Computed values

Sc3Sb2Te (Immm) / Ziman's formula (on r²SCAN's electron-phonon coupling, with PBEsol's spin-orbit correction) / (1/ρ)(dρ/dT) of the phonon-limited resistivity at 300 K in r2SCAN with any SOC correction 0.367 % per K
L12 TaIr3, spin-orbit: if heavy / Ziman's formula (on r²SCAN's electron-phonon coupling, with PBEsol's spin-orbit correction) / (1/ρ)(dρ/dT) of the phonon-limited resistivity at 300 K in r2SCAN with any SOC correction 0.363 % per K